Simulation summary

compound	symmetry	method	result
WPd₄Cu	Pmmm	r²SCAN	density of states at the Fermi level with spin-orbit coupling 0.52 per eV per atom
YFeSn₂	P1̄	r²SCAN	density of states at the Fermi level with spin-orbit coupling 0.28 per eV per atom
Mg₂RuSn	P6₃/mmc	r²SCAN	density of states at the Fermi level with spin-orbit coupling 0.53 per eV per atom
Hf₂Zr₂O	P4/mmm	r²SCAN	density of states at the Fermi level with spin-orbit coupling 0.67 per eV per atom; E_coh (SOC) 6.37 eV atom⁻¹
Ba₈Pd₃Au₂	Cmmm	r²SCAN	density of states at the Fermi level with spin-orbit coupling 0.65 per eV per atom
Sc₆Rh₅Pt	Cmmm	r²SCAN	density of states at the Fermi level with spin-orbit coupling 0.43 per eV per atom; E_coh (SOC) 5.72 eV atom⁻¹
Ca2AuGa3	Cm	r²SCAN	density of states at the Fermi level with spin-orbit coupling 0.40 per eV per atom
FeIr	R3̄m	r²SCAN	density of states at the Fermi level with spin-orbit coupling 0.74 per eV per atom; E_coh (SOC) 5.62 eV atom⁻¹